Q: What does r2SCAN give for Ga4PSb3 [No. 8]?
A: The minimum first-shell coordination distance d_min of Ga is 2.421 Å and the maximum distance from Ga to its first-shell neighbors is 2.680 Å.